Computed values

crystal  symmetry  functional  position of the strongest infrared absorption band [cm⁻¹]  highest infrared intensity among the vibrational modes [km/mol]  sum of IR intensities [km/mol]  frequency of the highest polar LO mode [cm⁻¹]
Sm₂ThS₅ (samarium thorium sulfide)  Pnma  r2SCAN  163  853  4345  351
Nd₂Si₂O₇  P2₁/c  r2SCAN  875  754  8336  1050
Sr₃ZnON₂  P4/mmm  r2SCAN  280  1441  5120  744
maricite-type NaMnPO₄  -  r²SCAN+U and HSE06  1053  779  4274  1143
Cu₂WO₄ (copper tungsten oxide)  P1̄  r2SCAN  792  410  4122  933
Co₃FeSe₄ (cobalt iron selenide)  Cm  r²SCAN+U and HSE06  224  230  949  274
TlErSe₂ (thallium erbium selenide)  R3̄m  r²SCAN+rVV10 and r²SCAN  127  634  976  201